DFT results

At the HSE06 level, GdNiB5O10 (P21/c) shows a calculated smallest direct gap of 5.38 eV. According to HSE06, PtCs2 (Pn-3m) has a calculated smallest direct gap of 0.71 eV and a calculated band gap including spin-orbit coupling of 0.74 eV. According to HSE06, La2Pb4O7 (P-1) has a calculated smallest direct gap of 2.55 eV, a calculated band gap including spin-orbit coupling of 2.32 eV, a mass per unit volume of 7.41 g cm⁻³ and an E_hull (compound itself excluded from the hull) of 44 meV per atom. At the HSE06 level, Na14Mg2S9 (P-3) shows a calculated smallest direct gap of 3.61 eV and a calculated band gap including spin-orbit coupling of 3.57 eV.